Ga2CuAgTe2S2 (space group C2) / PBE0 / volume of the conventional unit cell: 387.0 Å³ / number of atoms in the cell: 16
GaAlS2Te (space group Imm2) / HSE / unit cell volume: 519.0 Å³ / number of formula units Z: 4
Ir2ZrMgSb2 (space group P-4m2) / r²SCAN / volume of the unit cell: 125.3 Å³ / number of formula units Z: 1
VCuRb2S4 (space group Fddd) / revTPSS / unit cell volume: 1739 Å³ / number of formula units Z: 8
K2UO4 (space group I4/mmm) / r²SCAN / conventional cell volume: 248.7 Å³ / number of formula units Z: 2
CdGaSbSe (space group R3m) / r²SCAN / volume of the conventional unit cell (hexagonal axes): 346.2 Å³ / number of atoms in the cell: 12
GaInNa2S4 (space group I-4) / GGA-PBEsol / volume of the conventional unit cell: 389.3 Å³ / number of formula units Z: 2
Sc4GaN5 (space group I4/m) / GGA-PBEsol / unit cell volume (20 atoms): 217.1 Å³ / volume per atom: 10.86 Å³
Al3BN4 (space group P-6m2) / rVV10 / cell volume V (8 atoms): 99.92 Å³ / volume per atom: 12.49 Å³
CoVTi (space group Cmcm) / r²SCAN / unit cell volume: 159.7 Å³ / number of formula units Z: 4
SnPtS2SeTe (space group P1) / rVV10 / unit cell volume (Z = 2): 293.1 Å³ / volume per atom: 24.42 Å³
Mg2Si2PSb3 (space group C2) / HSEsol / unit cell volume: 429.8 Å³ / number of atoms in the cell: 16